Simulation summary

When LiNdBe2H8 (P-3) is calculated with r²SCAN, the volume of the unit cell (12 atoms) is 113.0 Å³ and the volume per atom is 9.420 Å³. We ran DFT-LDA on epsilon-FeSi-type NiSi and found that its volume of the unit cell (8 atoms) is 87.21 Å³. We ran MACE-MPA-0 (machine-learned potential) on Ce6Ga2ON (Fm-3m, No. 225) and found that its volume of the unit cell (40 atoms) is 910.9 Å³ and its volume per atom is 22.77 Å³. When In6NP4As (P3m1, No. 156) is calculated with rev-vdW-DF2, the volume of the unit cell (Z = 1) is 296.9 Å³. When RbMgInCl6 (P312) is calculated with r²SCAN+rVV10, the volume of the unit cell is 264.5 Å³, the number of atoms in the cell is 9 and the volume per atom is 29.39 Å³. We ran HSE12 on MgScTi (P3m1, No. 156) and found that its volume of the unit cell (3 atoms) is 64.07 Å³. We ran OFR2 on Ba3Ga2Ge2 (Immm, No. 71) and found that its volume of the unit cell (Z = 2) is 419.8 Å³. When Cu3Au-type AuAg3 is calculated with GGA-PBE, the volume of the unit cell (Z = 1) is 71.43 Å³ and the volume per atom is 17.86 Å³. When CaLa2O2 (I4/mmm, No. 139) is calculated with GGA-PBEsol, the volume of the unit cell is 298.7 Å³ and the number of atoms in the cell is 10. We ran GFN1-xTB (tight binding) on As2AlB3N6 (P3m1) and found that its volume of the unit cell is 130.2 Å³ and its number of atoms in the cell is 12. When AuBi4 (P4/nbm, No. 125) is calculated with MACE-MPA-0 (machine-learned potential), the volume of the unit cell (10 atoms) is 299.7 Å³. When LaGe3N5 (P212121, No. 19) is calculated with r²SCAN, the volume of the unit cell (36 atoms) is 485.3 Å³.